Computed values

| crystal | space group | system | method | isomer shift against CaSnO3 or SnO2 (Sn) [mm/s] | quadrupole splitting (Sn) [mm/s] | field gradient Vzz (Sn) [×10²¹ V/m²] | field gradient's asymmetry (Sn) |
|---|---|---|---|---|---|---|---|
| Mg3Pd2Sn | P4/mmm | 119Sn Mössbauer spectrum | DFT-r2SCAN | 2.39 | 0.50 | -6.02 | 0.00 |